Calculated properties

Compound; Symmetry; Method; Result
Ca2Ag2Si; No. 71; r²SCAN; "average Bader charge of Ca 1.37 e; average Bader charge of Ag -0.85 e; average Bader charge of Si -1.04 e"
Sr2NiPt2; No. 71; r²SCAN; "average Bader charge of Sr 1.33 e; average Bader charge of Ni -0.25 e; average Bader charge of Pt -1.21 e"
MnPS3; P-31m; r2SCAN+rVV10; "average Bader charge of Mn 1.26 e; average Bader charge of P 1.29 e; average Bader charge of S -0.85 e"
AgCoPO4; No. 2; r2SCAN+U; "average Bader charge of Ag 0.70 e; average Bader charge of Co 1.47 e; average Bader charge of P 3.87 e; average Bader charge of O -1.51 e"
Zr2NbPt; No. 123; r²SCAN; "average Bader charge of Zr 1.19 e; average Bader charge of Nb -0.30 e; average Bader charge of Pt -2.07 e"
Ca2NiGa3; Cm; r²SCAN; "average Bader charge of Ca 1.35 e; average Bader charge of Ni -0.82 e; average Bader charge of Ga -0.62 e"
Y6GaP2Se3; No. 12; r²SCAN; "average Bader charge of Y 1.76 e; average Bader charge of Ga -2.04 e; average Bader charge of P -2.01 e; average Bader charge of Se -1.51 e"
Ta2S3; No. 182; r²SCAN; "average Bader charge of Ta 1.63 e; average Bader charge of S -1.09 e"